tetraindium triselenide (In4Se3) in Pnnm
functional: r²SCAN with independent particles and HSE06's gap, where absorption reaches 1 per μm
optical absorption edge taken at α = 1 μm⁻¹: 0.64 eV

Zn2TiGeN4 in Pc, gap: HSE06, wavelength: 589, thickness: 500
functional: r²SCAN with independent particles and HSE06's gap, where absorption reaches 1 per μm
remark: by direct transitions alone, 0.30 eV above the indirect gap
optical absorption edge taken at α = 1 μm⁻¹: 4.35 eV

lithium indium oxide (LiInO2) in I4_1/amd
functional: r²SCAN with independent particles and HSE06's gap, where absorption reaches 1 per μm
remark: by direct transitions alone, 0.82 eV above the indirect gap
optical absorption edge taken at α = 1 μm⁻¹: 4.44 eV

dicalcium germanide (Ca2Ge) in Pnma, gap: own, wavelength: 589, thickness: 500
functional: r²SCAN with independent particles and r²SCAN+rVV10's gap, where absorption reaches 1 per μm
remark: 0.46 eV above the gap
optical absorption edge taken at α = 1 μm⁻¹: 1.02 eV